Computed values

## Pt5Cu2In (No. 55)
r²SCAN results
interband ε2 (3 eV): 10
interband ε2 (5 eV): 5.4

## ZrNi (No. 51)
r²SCAN results
interband ε2 (0.5 eV): 40
interband ε2 (0.75 eV): 29
interband ε2 (1 eV): 33
interband ε2 (1.25 eV): 28
interband ε2 (1.5 eV): 23
interband ε2 (2 eV): 20

## NiRh2Pd (No. 123)
r²SCAN results
interband ε2 (3 eV): 12
interband ε2 (5 eV): 4.2

## ZrNb2Ga4 (No. 139)
r²SCAN results
interband ε2 (0.5 eV): 66
interband ε2 (0.75 eV): 48
interband ε2 (1 eV): 37
interband ε2 (1.25 eV): 31
interband ε2 (1.5 eV): 28
interband ε2 (2 eV): 18

## Ca3Cu4Ge4 (No. 71)
r²SCAN results
interband ε2 (0.5 eV): 46
interband ε2 (0.75 eV): 38
interband ε2 (1 eV): 21
interband ε2 (1.25 eV): 14
interband ε2 (1.5 eV): 10
interband ε2 (2 eV): 8.4

## YIr4Zn8 (No. 139)
r²SCAN results
interband ε2 (3 eV): 12
interband ε2 (5 eV): 7.5

## Ti2Ni-type Mg2Pd
r²SCAN results
interband ε2 (0.5 eV): 128
interband ε2 (0.75 eV): 56
interband ε2 (1 eV): 31
interband ε2 (1.25 eV): 17
interband ε2 (1.5 eV): 11
interband ε2 (2 eV): 9.8

## Hf4Mn3Ru (P4/mmm)
r²SCAN results
interband ε2 (0.5 eV): 41
interband ε2 (0.75 eV): 42
interband ε2 (1 eV): 32
interband ε2 (1.25 eV): 26
interband ε2 (1.5 eV): 25
interband ε2 (2 eV): 18

## Ca3Ga2Sn2 (Immm)
r²SCAN results
interband ε2 (0.5 eV): 4.5
interband ε2 (0.75 eV): 4.8
interband ε2 (1 eV): 11
interband ε2 (1.25 eV): 13
interband ε2 (1.5 eV): 11
interband ε2 (2 eV): 17

## Cu3Si (tricopper silicide) (No. 65)
r²SCAN results
interband ε2 (3 eV): 9.0
interband ε2 (5 eV): 8.1

## TiV4W5 (No. 123)
r²SCAN results
interband ε2 (0.5 eV): 71
interband ε2 (0.75 eV): 29
interband ε2 (1 eV): 19
interband ε2 (1.25 eV): 20
interband ε2 (1.5 eV): 21
interband ε2 (2 eV): 24

## Mg2Ag2Au3 (No. 12)
r²SCAN results
interband ε2 (0.5 eV): 105
interband ε2 (0.75 eV): 68
interband ε2 (1 eV): 37
interband ε2 (1.25 eV): 24
interband ε2 (1.5 eV): 14
interband ε2 (2 eV): 6.7

## Ba3CaMg4 (No. 123)
r²SCAN results
interband ε2 (0.5 eV): 57
interband ε2 (0.75 eV): 37
interband ε2 (1 eV): 15
interband ε2 (1.25 eV): 9.7
interband ε2 (1.5 eV): 10
interband ε2 (2 eV): 13

## La2AuZn3 (No. 69)
r²SCAN results
interband ε2 (0.5 eV): 83
interband ε2 (0.75 eV): 48
interband ε2 (1 eV): 38
interband ε2 (1.25 eV): 32
interband ε2 (1.5 eV): 26
interband ε2 (2 eV): 13

## Ca2Zn2In (No. 65)
r²SCAN results
interband ε2 (0.5 eV): 65
interband ε2 (0.75 eV): 41
interband ε2 (1 eV): 28
interband ε2 (1.25 eV): 29
interband ε2 (1.5 eV): 13
interband ε2 (2 eV): 6.5

## Li3NdBi2 (P-3m1)
r²SCAN results
interband ε2 (0.5 eV): 0.26
interband ε2 (0.75 eV): 0.07
interband ε2 (1 eV): 4.5
interband ε2 (1.25 eV): 9.5
interband ε2 (1.5 eV): 18
interband ε2 (2 eV): 14

## Na3PtH4 (Cmcm)
r²SCAN results
interband ε2 (3 eV): 1.4
interband ε2 (5 eV): 1.8

## La2YCu9 (R-3m)
r²SCAN results
interband ε2 (3 eV): 10
interband ε2 (5 eV): 6.7

## Sc5Ru2 (No. 15)
r²SCAN results
interband ε2 (0.5 eV): 74
interband ε2 (0.75 eV): 50
interband ε2 (1 eV): 33
interband ε2 (1.25 eV): 24
interband ε2 (1.5 eV): 24
interband ε2 (2 eV): 20

## Cu5InGe (P4/mmm)
r²SCAN results
interband ε2 (0.5 eV): 43
interband ε2 (0.75 eV): 27
interband ε2 (1 eV): 14
interband ε2 (1.25 eV): 10
interband ε2 (1.5 eV): 10
interband ε2 (2 eV): 7.8

## VCoIr2 (No. 123)
r²SCAN results
interband ε2 (0.5 eV): 80
interband ε2 (0.75 eV): 75
interband ε2 (1 eV): 69
interband ε2 (1.25 eV): 76
interband ε2 (1.5 eV): 58
interband ε2 (2 eV): 46

## SrCu2Zn5 (No. 71)
r²SCAN results
interband ε2 (3 eV): 4.7
interband ε2 (5 eV): 3.5

## HfTi4Fe5 (No. 123)
r²SCAN results
interband ε2 (0.5 eV): 21
interband ε2 (0.75 eV): 21
interband ε2 (1 eV): 19
interband ε2 (1.25 eV): 18
interband ε2 (1.5 eV): 21
interband ε2 (2 eV): 37

## Ca3Pd3Tl2Pb (No. 38)
r²SCAN results
interband ε2 (0.5 eV): 68
interband ε2 (0.75 eV): 53
interband ε2 (1 eV): 40
interband ε2 (1.25 eV): 29
interband ε2 (1.5 eV): 24
interband ε2 (2 eV): 16